Simulation summary

[r2SCAN] Li3YAs2 (#164): cell volume V = 104.2 Å³, number of atoms in the cell = 6
[r2SCAN] CaScS2 (#123): cell volume V = 80.15 Å³, number of atoms in the cell = 4
[r2SCAN] Magnéli phase V5O9 (P-1): cell volume V = 279.2 Å³, number of formula units Z = 2
[r2SCAN+rVV10] Cd2AlCl5 (#23): cell volume V (16 atoms) = 495.4 Å³
[vdW-DF3-opt1] As2Te3 (#12): cell volume V (Z = 2) = 276.7 Å³
[r2SCAN] NaB3C (#62): cell volume V = 172.2 Å³, number of formula units Z = 4, volume per atom = 8.610 Å³
[PBE] W3NbSi8 (#12): cell volume V = 334.2 Å³, number of atoms in the cell = 24
[PBEsol] chalcopyrite CuGaS2: cell volume V = 297.5 Å³, number of formula units Z = 4
[PET-OMat-S (machine-learned potential)] Nd2Ru3Fe3Si4 (#10): cell volume V = 187.5 Å³, number of atoms in the cell = 12, volume per atom = 15.63 Å³
[r2SCAN+rVV10] KCeSe4 (#125): cell volume V = 334.8 Å³, number of formula units Z = 2
[LDA] diamond cubic Si: cell volume V (8 atoms) = 156.5 Å³, volume per atom = 19.57 Å³
[PET-OMAD-S (machine-learned potential)] ScBiV2O8 (I-4m2): cell volume V (Z = 2) = 309.9 Å³